formula & symmetry & theory & result \\
\hline
SrMgZnSi2 & I-4m2 & HSE12s & cell volume V (10 atoms) 208.9 Å³; volume per atom 20.89 Å³ \\
CaMg$_2$Bi$_2$ & P-3m1, no. 164 & WC & cell volume V (Z = 1) 147.9 Å³ \\
Sr$_2$RhAg & P4/mmm, no. 123 & DFT (r2SCAN) & cell volume V (4 atoms) 104.8 Å³ \\
Ga$_5$As$_3$Se$_3$ & Pmm2, no. 25 & hybrid DFT (HSE06) & cell volume V (11 atoms) 267.0 Å³ \\
Nb$_3$Al$_2$Mo$_4$ & P-3m1, no. 164 & DFT (PBEsol) & cell volume V (Z = 1) 144.2 Å³ \\
Ga$_3$Al$_5$As$_3$Sb$_5$ & R3m, no. 160 & PET-OMat-S (machine-learned potential) & cell volume V (hexagonal axes) 1328 Å³; number of formula units Z 3 \\
Sr3AsClBr2 & P4/mmm & MS-B86bl & cell volume V (Z = 1) 249.6 Å³ \\
CsBiZr$_2$O$_6$ & P4/mmm, no. 123 & DFT (PBE) & cell volume V 148.3 Å³; number of formula units Z 1; volume per atom 14.83 Å³ \\